Computed values

| formula | symmetry | functional | lowest zone-center optical phonon frequency (negative if imaginary) [cm^-1] |
|---|---|---|---|
| MgPt3O8 | R-3m | r2SCAN+D3(BJ) | 135.8 |
| Co4Rh | I4/m | SevenNet-l3i5 (machine-learned potential) | 146.7 |
| VNi7Ge2 | I4/mmm | MACE-MPA-0 (machine-learned potential) | 95.66 |
| Cu3Au-type Mn3Ge | - | DFT (r2SCAN) | 182.5 |
| BaMgCu2P2 | P-3m1 | hybrid DFT (HSE06) | 74.08 |
| Ni4MgSb | C2/m | hybrid DFT (HSE06) | -37.58 |
| BaAuAs | P-6m2 | PET-OMat-S (machine-learned potential) | 59.86 |
| Sr2Mg2Au2Si3Ge | C2 | DFT (r2SCAN) | 58.29 |